Calculated properties

At the HSE06 level, Ti2CeNaO6 in No. 155 shows a maximum absolute site-projected moment within Ce spheres of 0.92 μ_B.
At the HSE06 level, Ag3OF2 in No. 62 shows a maximum absolute site-projected moment within O spheres of 0.35 μ_B and a maximum absolute site-projected moment within Ag spheres of 0.35 μ_B.
According to HSE06, Co2Fe3W(PO4)6 in R3 has a maximum absolute site-projected moment within Fe spheres of 4.06 μ_B, a maximum absolute site-projected moment within Co spheres of 2.69 μ_B and a maximum absolute site-projected moment within W spheres of 0.43 μ_B.
At the HSE06 level, Mn2HgPbCl8 in No. 10 shows a maximum absolute site-projected moment within Mn spheres of 4.51 μ_B.